Computed values

Ni2AuSi4 [R-3m] / r²SCAN / absorption cross section per particle volume (C<sub>abs</sub>/V) for a small sphere immersed in water, 400 to 700 nm: 11 μm²/μm³ / absorption cross section per particle volume (C<sub>abs</sub>/V) for a small sphere immersed in water, 700 to 1350 nm: 6.2 μm²/μm³
KNaSmNbO<sub>5</sub> [P4/nmm], at 300 K / r²SCAN / intragranular κ<sub>lat</sub> along the a axis (grain size 100 nm): 2.4 W/(m K) / κ<sub>L</sub> ∥ b (within one 100 nm grain): 2.4 W/(m K) / lattice thermal conductivity along the c axis within a single 100 nm grain: 1.5 W/(m K)
Cs<sub>2</sub>NdHoO<sub>4</sub> [P-3m1] / r2SCAN shifted to the HSE06 gap (remark: 4f levels left out) / photon energy hν at the 1 per micron onset of direct absorption: 4.38 eV / theoretical absorption onset relative to the band gap: 0.19 eV / photon energy hν at the 10 per micron onset of direct absorption: 5.43 eV / linear absorption coefficient (direct transitions, 589 nm): 0.00 per μm / photovoltaic efficiency limit of a 0.5 μm film from direct optical transitions: 0.0 %
BiCdSe<sub>2</sub>I [C2/m] / r2SCAN and r2SCAN+rVV10 / ω<sub>LO</sub>,max: 198 cm⁻¹
Am(BH<sub>4</sub>)<sub>2</sub> [Fdd2] / HSE06 / theoretical bandgap: 1.83 eV
CaNiSi<sub>2</sub> [R-3m] / r²SCAN / magnitude of e²qQ/h at the Ni site: 2.41 MHz / frequency of the uppermost Ni NQR line: 1.20 MHz / Si-site V<sub>zz</sub>: 0.18 ×10²¹ V/m² / EFG asymmetry parameter η at the Si site: 0.00
KCuCl<sub>2</sub> [I-42d], +1.5% biaxial strain in the (001) plane / r2SCAN+D4 / lowest q = 0 optical phonon frequency ν<sub>opt</sub> (minus sign if imaginary): 50.33 cm⁻¹ / average ε<sub>∞</sub>: 3.165 / directionally averaged long-wavelength refractive index: 1.779
iron oxyfluoride [Pmmn] / r2SCAN+U+rVV10 / effective mass of electrons along the crystallographic a axis: 1.7 m_0
CoNiPd2 [P-1] / r²SCAN / volume per atom: 13.1 Å³ per atom
Sc<sub>3</sub>PdPt<sub>2</sub>In<sub>3</sub> [P-62m] / r²SCAN / imaginary part of the interband dielectric function at 3 eV: 13 / imaginary part of the interband dielectric function at 5 eV: 8.7
TiTaNiAu [P4mm] / r²SCAN / formation energy from the elements: -0.34 eV atom⁻¹
LaPdCuGe<sub>2</sub> [P4/nmm] / r²SCAN / La-site V<sub>zz</sub>: 6.31 ×10²¹ V/m² / EFG asymmetry parameter η at the La site: 0.00 / magnitude of e²qQ/h at the La site: 31.4 MHz / frequency of the uppermost La NQR line: 6.74 MHz / Pd-site V<sub>zz</sub>: -2.13 ×10²¹ V/m² / EFG asymmetry parameter η at the Pd site: 0.00